Computed values

With HSE06, we obtain for a substitutional Al impurity at the Ge site (Al_{Ge}) in rhombohedral CoNi₃GeSi₃ (#146) (on 1 of 4 sublattice sites) a DOS near EF (about ±0.4 eV) of 0.201 states/eV per atom.

With r2SCAN, we obtain for rhombohedral SrAg₃F₁₂ (#167) an electric field gradient Vzz at Ag of -15.3 ×10²¹ V/m², an asymmetry parameter of the electric field gradient at Ag of 0.17, an electric field gradient Vzz at Sr of 4.47 ×10²¹ V/m², an asymmetry parameter of the electric field gradient at Sr of 0.00, an absolute value of the nuclear quadrupole coupling constant of strontium of 32.9 MHz and a highest ν_NQR(Sr) of 5.49 MHz.

With rVV10, we obtain for trigonal Sc₂CH₂ (#164) (same cell size and shape as Sc₂CF₂) a lowest zone-center optical phonon frequency (negative if imaginary) of 184.7 cm-1.

Calculations on Ti3SnO7 (P21/m) with r2SCAN yield an effective mass of electrons of 3.50 m_e.

With r2SCAN+rVV10, we obtain for C9H11BBrF4FeO2Sb (P-1) a minimum hydrogen–carbon bond distance d_min of 1.08 Å, a minimum carbon–oxygen bond distance d_min of 1.15 Å, a minimum boron–fluorine bond distance d_min of 1.39 Å, a minimum iron–carbon bond distance d_min of 1.75 Å, a minimum antimony–carbon bond distance d_min of 2.12 Å and a minimum antimony–bromine bond distance d_min of 2.54 Å.

With r2SCAN, we obtain for the 193Ir nuclear gamma resonance (NGR) spectrum of orthorhombic MnNi₄Ir (#65) an Ir Mössbauer shift δ (w.r.t. Ir metal) of 0.79 mm/s.

With r2SCAN+U, we obtain for Ac3Be2CrO8 (P-3m1) an in-plane (ab) electron effective mass of 9.9 m_e and a c-axis electron effective mass of 8.4 m_e.

With r2SCAN, we obtain for tetragonal ordered Mg₀.₅Zn₀.₅Ni (#139) a cell volume per atom of 12 A^3/atom.

Calculations on La2RuPt3P4 (P-4m2) with r2SCAN yield a net spin moment of 0.0 Bohr magnetons per atom.

Calculations on monoclinic CoVTe₄ (#10) with HSE06 yield a computed band gap Eg of 0.0 eV.

Calculations on YIn on GaN(000-1) with r2SCAN with HSE06 band edges (remark: this method failed its lab check) yield an n-type Schottky barrier of 0.48 eV and a p-type Schottky barrier of 2.67 eV.

With HSE06, we obtain for tetragonal Ca₃Zr₂O₇ (#139) a computed band gap Eg of 4.6 eV.